compound; space group; functional; remark; result
ilmenite-type ZnTiO3; R-3; r2SCAN+U+rVV10; -; "unit-cell volume (hexagonal axes) 307.5 Å³; number of atoms in the cell 30"
Ba2MgHfS5; Cmc21; r2SCAN+rVV10; -; "unit-cell volume 905.4 Å³; number of atoms in the cell 36"
A15 Nb3Te; -; r2SCAN; -; unit-cell volume (8 atoms) 146.7 Å³
Ga5B3P8; R3m; PBEsol; -; "unit-cell volume (hexagonal axes) 805.2 Å³; number of formula units Z 3"
YAgSSe; R-3m; r2SCAN; -; "unit-cell volume (hexagonal axes) 560.3 Å³; number of formula units Z 6"
Ba2CoAuN2; Pmmm; PET-OMat-S (machine-learned potential); -; "unit-cell volume 123.7 Å³; number of atoms in the cell 6"
Mg2La2Li2Si3Ge; C2; HISS; -; "unit-cell volume 414.7 Å³; number of formula units Z 2"
InGa2Al3P6; P1; GFN1-xTB (tight binding); -; "unit-cell volume (Z = 1) 269.8 Å³; volume per atom 22.49 Å³"
Hf4BN3; Pm-3m; r2SCAN; -; unit-cell volume (8 atoms) 96.78 Å³
Mo5O14F2; Cm; r2SCAN+rVV10; -; "unit-cell volume 518.7 Å³; number of formula units Z 2"
Mn3PdF8; R-3; HSE06; -; "unit-cell volume (hexagonal axes) 441.0 Å³; number of formula units Z 3"
In4Ga3BSb8; P3m1; PET-OMAD-S (machine-learned potential); -; unit-cell volume (16 atoms) 478.1 Å³
Th2AsO2I; P4mm; PBEsol; -; "unit-cell volume 126.0 Å³; number of formula units Z 1"
ZnGa2GeO6; P-6m2; LDA; -; unit-cell volume (10 atoms) 104.8 Å³
YFe4Ge2; Pnnm; r2SCAN; -; "unit-cell volume 211.1 Å³; number of formula units Z 2"
Ta2W; C2/m; PET-OMat-S (machine-learned potential); -; "unit-cell volume 209.9 Å³; number of atoms in the cell 12"
Nb3F7; P-6; r2SCAN; -; "unit-cell volume 150.2 Å³; number of atoms in the cell 10"
Hf2Mo2C3; I4/mmm; SevenNet-0 (machine-learned potential); -; "unit-cell volume (14 atoms) 177.0 Å³; volume per atom 12.64 Å³"
FeRuPd2Al4; P4/mmm; r2SCAN; -; "unit-cell volume 106.6 Å³; number of formula units Z 1; volume per atom 13.33 Å³"
InMnVF6; P312; r2SCAN; -; "unit-cell volume 148.7 Å³; number of formula units Z 1; volume per atom 16.52 Å³"
BaRh2GeAs; Fmm2; PET-OMAD-S (machine-learned potential); -; "unit-cell volume 415.6 Å³; number of atoms in the cell 20"
PoO2; Fm-3m; r2SCAN+rVV10; -; "unit-cell volume 160.8 Å³; number of formula units Z 4"
Ba2TiO3(TeO3); R3m; r2SCAN; -; "unit-cell volume (hexagonal axes) 454.8 Å³; number of atoms in the cell 30"
V2AgF8; P21/c; PBE+U; -; unit-cell volume (Z = 2) 346.5 Å³
AcN; Fm-3m; optB88-vdW; -; unit-cell volume (8 atoms) 169.2 Å³
Ag4CdHgSn2S4Se4; P1; r2SCAN; -; "unit-cell volume 419.9 Å³; number of formula units Z 1; volume per atom 26.24 Å³"
Sn2PtSe6; R-3; LDA; doubtful: it relaxed to a cell whose proportions differ from the given one's by over 8%; unit-cell volume (hexagonal axes, 27 atoms) 619.3 Å³
OsIr3Al4; Im-3m; r2SCAN; -; "unit-cell volume 214.1 Å³; number of formula units Z 2; volume per atom 13.38 Å³"
HfTi4Al2N7; R3m; MACE-MPA-0 (machine-learned potential); -; unit-cell volume (hexagonal axes, 42 atoms) 406.3 Å³
In4AlGa3N7P; Pm; GFN1-xTB (tight binding); -; unit-cell volume (Z = 1) 254.5 Å³
Fe3NiB2; Fmm2; r2SCAN; -; unit-cell volume (Z = 4) 216.0 Å³
CsRuBr6; F-43m; r2SCAN+rVV10; -; unit-cell volume (32 atoms) 1128 Å³